Computed values

orthorhombic AlCaIr (Pbcm), 193Ir Mössbauer effect / r2SCAN meta-GGA / Ir isomer shift δ (vs. Ir metal) 1.08 mm/s
rhombohedral CoIr2Sc4 (R-3m), 193Ir Mössbauer effect / r2SCAN meta-GGA / Ir isomer shift δ (vs. Ir metal) 2.58 mm/s
CoIr (P4/mmm), 193Ir Mössbauer spectrum / r2SCAN meta-GGA / Ir isomer shift δ (vs. Ir metal) 0.61 mm/s
tetragonal Co3Ir (I4/mmm), 193Ir Mössbauer effect / r2SCAN meta-GGA / Ir isomer shift δ (vs. Ir metal) 0.73 mm/s
Sr2IrAuAl4 (Amm2), 193Ir Mössbauer spectrum / r2SCAN meta-GGA / Ir isomer shift δ (vs. Ir metal) 1.00 mm/s
orthorhombic IrPd5V2 (Amm2), 193Ir Mössbauer effect / r2SCAN meta-GGA / Ir isomer shift δ (vs. Ir metal) 0.72 mm/s
NbCoRhIr (Pmmm), 193Ir Mössbauer spectrum / r2SCAN meta-GGA / Ir isomer shift δ (vs. Ir metal) 1.14 mm/s
monoclinic GaIrSe3 (P21/m), 193Ir Mössbauer effect / r2SCAN+rVV10 / Ir isomer shift δ (vs. Ir metal) -0.93 mm/s
tetragonal GeIrY (P4/nmm), 193Ir Mössbauer effect / r2SCAN meta-GGA / Ir isomer shift δ (vs. Ir metal) -0.34 mm/s
monoclinic Ag2IrLa6 (P21/c), 193Ir Mössbauer effect / r2SCAN meta-GGA / Ir isomer shift δ (vs. Ir metal) 3.94 mm/s